DFT results

Formula, Space group, Method, Remark, Ratio of bulk to shear moduli (K/G), Compressional wave velocity [km s⁻¹], Transverse wave speed c_T [km s⁻¹], Mean sound speed [km s⁻¹], T_D [K], Minimum phonon thermal conductivity [W/(m K)]
Sr3PtO6, R-3, r²SCAN, -, 3.29, 4.85, 2.25, 2.54, 300, 0.82
tetragonal Ca₂Cu₄GaSi₃, "P4mm, no. 99", r²SCAN, "metallic, and in good metals electrons carry most of the heat", 1.88, 5.72, 3.19, 3.55, 416, 1.0
cubic CuInCr₄Se₈, "F4̄3m, no. 216", r²SCAN, -, 2.25, 4.62, 2.44, 2.73, 292, 0.68
tetragonal Zr₄CuAu, "P4/mmm, no. 123", r²SCAN, "metallic, and in good metals electrons carry most of the heat", 2.56, 4.62, 2.34, 2.62, 287, 0.70
monoclinic C₁₂H₂₄Br₂CaN₆O₇, "C2, no. 5", r2SCAN+rVV10, -, 2.81, 3.79, 1.86, 2.09, 290, 0.91
C3H10CdCl2O2S, Pna21, r2SCAN+rVV10, -, 2.13, 3.25, 1.75, 1.95, 257, 0.73
monoclinic La₂NiAg₂, "C2/m, no. 12", r²SCAN, "metallic, and in good metals electrons carry most of the heat", 3.54, 3.32, 1.50, 1.70, 173, 0.41
Sr2InGa, P4/mmm, r²SCAN, "metallic, and in good metals electrons carry most of the heat", 1.15, 3.55, 2.25, 2.48, 233, 0.45
rhombohedral Ca₂Rh₃Bi, "R3̄m, no. 166", r²SCAN, "metallic, and in good metals electrons carry most of the heat", 2.52, 4.49, 2.29, 2.56, 282, 0.69
V12ZnSn3, Pmmm, r²SCAN, "metallic, and in good metals electrons carry most of the heat", 1.71, 5.53, 3.17, 3.52, 422, 1.1
orthorhombic Cr₂MnSi, "Immm, no. 71", r²SCAN, "metallic, and in good metals electrons carry most of the heat", 1.08, 7.00, 4.51, 4.95, 657, 1.8
rhombohedral Y₃In₃ZrTe₈, "R3̄m, no. 166", r2SCAN+rVV10, "metallic, and in good metals electrons carry most of the heat", 1.29, 3.21, 1.98, 2.19, 201, 0.38
MgCu5Zn2, P4/mmm, r²SCAN, "metallic, and in good metals electrons carry most of the heat", 3.71, 4.58, 2.04, 2.30, 293, 0.88
trigonal LaMgPd₂Zn₂, "P3̄m1, no. 164", r²SCAN, "metallic, and in good metals electrons carry most of the heat", 2.82, 4.20, 2.06, 2.31, 256, 0.64
tetragonal RuIr₈, "I4/mmm, no. 139", r²SCAN, "metallic, and in good metals electrons carry most of the heat", 1.54, 5.72, 3.38, 3.74, 461, 1.2
orthorhombic Ca₂ScGaS₅, "Cmc2₁, no. 36", r²SCAN, -, 1.77, 5.55, 3.16, 3.51, 378, 0.86
RhPtCuGa, F-43m, r²SCAN, "metallic, and in good metals electrons carry most of the heat", 3.05, 4.84, 2.31, 2.60, 325, 0.93
itsiite (Ba₂CaSi₄B₂O₁₄), -, r²SCAN, -, 1.98, 6.60, 3.62, 4.04, 506, 1.4
hexagonal Mg₃Ir₂PdIn₃, "P6̄2m, no. 189", r²SCAN, "metallic, and in good metals electrons carry most of the heat", 2.55, 4.23, 2.15, 2.41, 273, 0.69
6H-Ba₃YIr₂O₉, -, r²SCAN, "metallic, and in good metals electrons carry most of the heat", 2.86, 4.99, 2.44, 2.74, 334, 0.92
Ce2Ni5C3, P4/mbm, r²SCAN, "metallic, and in good metals electrons carry most of the heat", 2.76, 5.44, 2.69, 3.02, 378, 1.1
Ba3Ag2In4, C2/m, r²SCAN, "metallic, and in good metals electrons carry most of the heat", 1.78, 2.97, 1.68, 1.87, 176, 0.35
Sc3Co2Ga9, Immm, r²SCAN, "metallic, and in good metals electrons carry most of the heat", 1.50, 5.48, 3.25, 3.60, 428, 1.1
monoclinic La₄CS₃, "P2/c, no. 13", r²SCAN, "metallic, and in good metals electrons carry most of the heat", 1.79, 5.13, 2.90, 3.23, 330, 0.72